Computed values

Calculations on the ruthenium interstitial in monoclinic As2Se3 with r2SCAN+rVV10 with HSE06 band edges yield a double donor level (+/2+) above Ev of 0.85 eV, a double donor level (+/2+) below Ec of 1.15 eV, a double acceptor level (2-/-) above Ev of 1.30 eV and a double acceptor level (2-/-) below Ec of 0.70 eV. Calculations on K3Pb2NpSe6 (C2/m) with r2SCAN+rVV10 yield a net spin moment of 0.00 μB/atom. With r2SCAN+rVV10, we obtain for a-Ge0.05Sb0.27Se0.18S0.5 (remark: a learned potential made the glass; its conductivities tend to be high) a Cahill-Pohl minimum thermal conductivity at 300 K of 0.32 W/mK, a high-temperature minimum thermal conductivity (Cahill model) of 0.32 W/mK, a P-wave velocity VP of 2.55 km/s and a shear wave velocity of 1.40 km/s. Calculations on a cadmium substitutional on aluminum in AlGaFe3 (R-3m) (with 16.7% cadmium) with DFT (PBEsol) yield an electronic DOS in a window of about ±0.4 eV centered on the Fermi energy of 0.794 states/eV per atom, a spin polarization near the Fermi level of -25.90 %, a M_tot per cell of 32.74 μB and a maximum local spin moment of 1.923 μB. Calculations on InNbO3 (P21/c) (no spin) with r2SCAN meta-GGA yield a crystallographic density Dx of 5.84 g/cm³ and a cohesive energy per atom of 5.80 eV per atom. Calculations on InTaF3 (Pm-3m) with DFT-LDA (remark: doubtful: a missing or small moment may come from starting with too little spin, or none) yield an electronic DOS in a window of about ±0.4 eV centered on the Fermi energy of 0.972 states/eV per atom. Calculations on Hf9Ta7N24 (R-3) with r2SCAN meta-GGA yield a crystallographic density Dx of 10.90 g/cm³ and a cohesive energy per atom of 7.27 eV per atom. With r2SCAN+rVV10, we obtain for C15H9I2N (P-1) a splitting of the top two valence bands of 0.00 eV.